Formula  Space group  Functional  Remark  Maximum zone-center phonon frequency (no LO-TO splitting) [cm⁻¹]
In3AlAs4  P3m1, #156  hybrid DFT (HSE06)  without LO-TO splitting  356